Simulation summary

HSE06 hybrid DFT gives a Ga atom occupying a Hf lattice site complexed with a La atom occupying a Hf lattice site (Ga(Hf)–La(Hf)) in ordered Hf0.5Zr0.5O2 in #7 (chemically ordered alloy) (remark: the host may rearrange around Ga_Hf–La_Hf(+1); a lower state of Ga_Hf–La_Hf(+1) may be missing; the host may rearrange around Ga_Hf(+1); the host may rearrange around La_Hf(+2)) a binding energy of the complex (isolated defects minus complex) for Fermi level at the host's own trapped hole's level of 1.34 eV. HSE06 hybrid DFT gives a Ga atom occupying a Mg lattice site complexed with a H interstitial (Ga(Mg)–H(i)) in cubic magnesium oxide (MgO) in #225 a binding energy of the complex (isolated defects minus complex) for p-type limit, E_F = E_v of -0.34 eV, a binding energy of the complex (isolated defects minus complex) for E_F = E_v + E_g/2 of -0.34 eV, a binding energy of the complex (isolated defects minus complex) for n-type limit, E_F = E_c of 0.03 eV and a binding energy of the complex (isolated defects minus complex) for neutral defects of 2.87 eV.